| Crystal | Symmetry | Functional | Result |
|---|---|---|---|
| Cd2 In1 O8 Sc3 | R-3m | DFT (PBEsol) | volume of the unit cell (hexagonal axes) 550.3 Å³; number of atoms in the cell 42; volume per atom 13.10 Å³ |
| As2 Mn1 O6 Si1 | P-1 | r2SCAN+U | volume of the unit cell 1236 Å³; number of formula units Z 8 |
| CdCl2-type nickel chloride | - | PBE+D3(BJ) | volume of the unit cell (hexagonal axes, 9 atoms) 175.9 Å³ |
| Re1 S1 Te1 | R3m | r2SCAN+rVV10 | volume of the unit cell (hexagonal axes) 187.5 Å³; number of atoms in the cell 9 |
| titanium orthosilicate (TiSiO4) | P63mc | DFT (PBE) | volume of the unit cell 251.3 Å³; number of atoms in the cell 12 |
| ordered Ta0.75Nb0.25Al | I4/mmm | DFT (PBEsol) | volume of the unit cell 264.5 Å³; number of atoms in the cell 16 |
| ordered RuAl1.75In1.25 | Cm | r2SCAN+D3(BJ)-ATM | volume of the unit cell 604.9 Å³; number of atoms in the cell 32 |
| Co8 Ni1 Pd1 | P4/m | r2SCAN meta-GGA | volume of the unit cell (Z = 1) 114.5 Å³ |
| C1 Ca2 Ir1 Zn1 | P4/mmm | PET-OMat-S (machine-learned potential) | volume of the unit cell 101.0 Å³; number of formula units Z 1 |
| Al3 Ir1 | Pnma | PET-OMAD-S (machine-learned potential) | volume of the unit cell (Z = 4) 253.6 Å³ |
| Ag3SO4F | P-43m | DFT (PBEsol) | volume of the unit cell (9 atoms) 121.6 Å³ |
| Ge1 Rh1 Sc1 | P-62m | r2SCAN+SOC | volume of the unit cell 147.6 Å³; number of atoms in the cell 9 |
| Be23Si5N22 | Pmm2 | r2SCAN meta-GGA | volume of the unit cell 364.0 Å³; number of formula units Z 1 |
| Al1 C1 Hf1 Sc2 | P4/mmm | DFT (PBEsol) | volume of the unit cell 87.51 Å³; number of atoms in the cell 5 |
| Cu1 La4 O8 Pd1 | C2/m | MACE-MPA-0 (machine-learned potential) | volume of the unit cell 432.9 Å³; number of formula units Z 2; volume per atom 15.46 Å³ |
| Sb2GaN3 | P3m1 | DFT (PBEsol) | volume of the unit cell (12 atoms) 201.1 Å³ |
| H1 I1 K2 Se1 | P21/m | r2SCAN meta-GGA | volume of the unit cell 332.8 Å³; number of atoms in the cell 10; volume per atom 33.28 Å³ |
| Ir3Au | Cmmm | CHGNet 0.3.0 (machine-learned potential) | volume of the unit cell 123.3 Å³; number of formula units Z 2; volume per atom 15.42 Å³ |
| In3 La1 Se6 | P21/m | r2SCAN+rVV10 | volume of the unit cell (Z = 2) 511.0 Å³; volume per atom 25.55 Å³ |
| Nb1 O4 Ti1 | Cmmm | SevenNet-l3i5 (machine-learned potential) | volume of the unit cell 137.8 Å³; number of atoms in the cell 12 |
| cubic perovskite RbMgF3 | Pm-3m | DFT (PBEsol) | volume of the unit cell (5 atoms) 67.07 Å³; volume per atom 13.41 Å³ |
| Ge1 Si7 | R3m | MACE-MPA-0 (machine-learned potential) | volume of the unit cell (hexagonal axes) 498.1 Å³; number of formula units Z 3 |
| MgPd5Al2 | I4/mmm | GAM | volume of the unit cell (Z = 2) 247.6 Å³; volume per atom 15.47 Å³ |
| aluminum nitride (AlN) | P63/mmc | DFT-LDA | volume of the unit cell 59.38 Å³; number of atoms in the cell 4 |
| O5 Sn1 W1 | I4mm | MACE-MPA-0 (machine-learned potential) | volume of the unit cell 271.3 Å³; number of atoms in the cell 14; volume per atom 19.38 Å³ |
| S1 Se3 Zn4 | P3m1 | HSE06 hybrid DFT | volume of the unit cell 178.9 Å³; number of formula units Z 1 |
| Co3 Nb5 Ni3 Ti1 | Imm2 | r2SCAN meta-GGA | volume of the unit cell (Z = 2) 332.8 Å³; volume per atom 13.87 Å³ |
| Ba1 P1 S4 | P-1 | r2SCAN+rVV10 | volume of the unit cell (12 atoms) 352.8 Å³ |
| Nb2 O12 Sc5 | C2/m | DFT (PBEsol) | volume of the unit cell 433.1 Å³; number of atoms in the cell 38; volume per atom 11.40 Å³ |
| CuCl | Fm-3m | revPBE | volume of the unit cell (Z = 4) 142.6 Å³ |
| Pd1 Pt1 Ta6 | Pm-3 | MACE-MPA-0 (machine-learned potential) | volume of the unit cell (8 atoms) 136.5 Å³; volume per atom 17.06 Å³ |
| Re1 W7 | C2/m | SevenNet-0 (machine-learned potential) | volume of the unit cell 257.2 Å³; number of formula units Z 2 |